DFT results

Within DFT-r2SCAN, triclinic In₂Ga₂B₄AsP₇ in P1, triclinic (P1 order with 25% unlike pairs) is found to have an energy measured from that of the P1 ordering with an unlike-pair fraction of 32% of 23.57 meV atom⁻¹.